DFT results

LiBeAlF₆ (P312) / HSE06 / calculated least direct gap: 10.70 eV